Computed values

1. zincblende manganese(II) selenide (MnSe) (F-43m): r²SCAN, quasi-harmonic to first order, at constant pressure, with the electrons' part, if any heat capacity at constant pressure at 300 K by r2SCAN 47.4 J/(mol K) [lab value: MnSe (Fm-3m): heat capacity 12.2 cal/(mol K) (287 K, calorimetry)]